When La2RuOsP2O2 in No. 115 is calculated with r²SCAN, the interband ε2 at 3 eV is 8.5 and the interband ε2 at 5 eV is 5.0.